Calculated properties

Q: What does r2SCAN+rVV10 give for Cs3Pb2I3Br4 (Immm)?
A: The hole mass along the b-axis is 0.19 m_0 and the mh* along a is 0.23 m_0.

Q: What does r²SCAN give for CsGd(SeO4)2 (P-3, #147)?
A: The basal-plane hole effective mass is 9.0 m_0 and the mh* along c is 10 m_0.

Q: What does r2SCAN+U give for Li6Fe2O7 (P-1, #2)?
A: The mh* (14° from b*) is 1.1 m_0, the hole band mass in a direction inclined at 16° to [100] is 5.7 m_0 and the valence-band hole effective mass at an angle of 8° to the reciprocal axis c* is 13 m_0.

Task: estimate the r²SCAN result for Y2Ag2SeS3 (Cm, #8).
Answer: hole effective mass along [101] 0.62 m_0, hole mass along the b-axis 0.66 m_0 and effective mass of holes at 22° to the c-axis 0.71 m_0

Task: estimate the r2SCAN+rVV10 result for C14H12N2O5 (P-1, #2).
Answer: hole band mass in a direction inclined at 6° to [100] 7.1 m_0 and mh* (16° from b*) 13 m_0

Task: estimate the r2SCAN+rVV10 result for NaHoSe2 (R-3m, #166).
Answer: basal-plane hole effective mass 0.53 m_0 and mh* along c 2.9 m_0

Q: What does r²SCAN give for Mg6Pb2Ge (Immm)?
A: The mh* along a is 0.11 m_0, the hole mass along the b-axis is 0.34 m_0 and the mh* along c is 2.0 m_0.

Task: estimate the r²SCAN result for ZnPdF5 (C2/c, #15).
Answer: hole effective mass along [101] 0.30 m_0, hole mass along the b-axis 21 m_0 and hole effective mass along [10−1] 27 m_0

Q: What does r2SCAN+rVV10 give for LaAgMgTe3 (P2_1/m, #11)?
A: The hole mass along the b-axis is 0.34 m_0, the valence-band hole effective mass at an angle of 3° to the reciprocal axis a* is 0.99 m_0 and the effective mass of holes at 3° to the c-axis is 1.4 m_0.

Task: estimate the r²SCAN result for RuO(SO4) (C2/c).
Answer: effective mass of holes at 2° to the c-axis 0.22 m_0, valence-band hole effective mass at an angle of 2° to the reciprocal axis a* 12 m_0 and hole mass along the b-axis 16 m_0

Q: What does r²SCAN give for CuCd2InS4 (I-42m, #121)?
A: The basal-plane hole effective mass is 1.3 m_0 and the mh* along c is 1.2 m_0.

Task: estimate the r2SCAN+rVV10 result for MgHgI2 (R-3m, #166).
Answer: basal-plane hole effective mass 0.93 m_0 and mh* along c 19 m_0